With BEEF-vdW, we obtain for LaAgO₂ (R3̄m, #166) a total magnetic moment per formula unit of 0.00 μB. Calculations on Mn6Si2B (P-62m) with r2SCAN yield a total magnetic moment per formula unit of 17.68 μB. Calculations on Sr₂B₂O₅ (P1̄, #2) with r2SCAN yield a total magnetic moment per formula unit of 0.00 μB. Calculations on Li₃Cr₅MoF₁₈ (P321, #150) with r2SCAN+U yield a total magnetic moment per formula unit of 15.00 μB. With rev-vdW-DF2+U, we obtain for Cs₂CrClBr₅ (I4mm, #107) (remark: another spin order may be lower) a total magnetic moment per formula unit of 2.69 μB. Calculations on Pr₂AlGe₄ (Pnma, #62) with PBEsol (remark: 4f moments left out) yield a total magnetic moment per formula unit of 0.00 μB. With HSE06, we obtain for Cu₂CoO₃ (Pmmn, #59) (remark: doubtful; other calculations of this phase find no net moment) a total magnetic moment per formula unit of 1.00 μB. Calculations on AgIrO₃ (F4̄3m, #216) with r2SCAN (remark: the magnetic order is undecided) yield a total magnetic moment per formula unit of 0.52 μB. Calculations on CsSbSiS4 (P21) with PBE yield a total magnetic moment per formula unit of 0.00 μB. Calculations on zinc-blende CoN with r2SCAN yield a total magnetic moment per formula unit of 0.00 μB. Calculations on Tl₂HgS₄ (I4̄, #82) with r2SCAN+rVV10 yield a total magnetic moment per formula unit of 0.00 μB. Calculations on CsNpCuS3 (Cmcm) with HSE06 yield a total magnetic moment per formula unit of 3.0 μB. Calculations on chalcopyrite BeCN₂ (I4̄2d, #122) with r2SCAN yield a total magnetic moment per formula unit of 0.00 μB. Calculations on Cd4SiS6 (Cc) with r2SCAN+rVV10 yield a total magnetic moment per formula unit of 0.00 μB. Calculations on Ti₂VMo₂ (R3̄m, #166) with r2SCAN (remark: the magnetic order is undecided) yield a total magnetic moment per formula unit of 0.63 μB. With r2SCAN+D4, we obtain for NOF₃ (Cc, #9) a total magnetic moment per formula unit of 0.00 μB.